First-principles data

At the r²SCAN level, beta-NaFeO2-type lithium thiogallate shows a mean longitudinal polar phonon of 49 meV.
At the HSE level, CaSi6N8 (Imm2, no. 44) shows a calculated band gap of 4.44 eV.
At the r²SCAN level, Nd4ZnSe3 (I4/mmm) shows a resistivity at 300 K of a square wire 8 nm wide in r2SCAN, with any correction for spin-orbit coupling of 61.0 μΩ cm, a Drude lifetime of the electrons at 300 K in r2SCAN, with any correction for spin-orbit coupling of 17.0 fs, a phonon-limited resistivity at 77 K by Ziman's formula in r2SCAN, with any correction for spin-orbit coupling of 8.93 μΩ cm, a plasma energy in r2SCAN, with any correction for spin-orbit coupling of 2.41 eV, a rise of the phonon-limited resistivity with temperature at 300 K of 0.352 % per K and a ratio of the highest to the lowest resistivity by direction in r2SCAN, with any correction for spin-orbit coupling of 1.26.
According to r²SCAN, Ca4Ta2O9 (P-3c1, no. 165) has an energy above hull of 16 meV/atom, a cohesive energy of 6.65 eV/atom, a density of 5.48 g/cm³ and a formation energy with spin-orbit coupling of -3.325 eV/atom.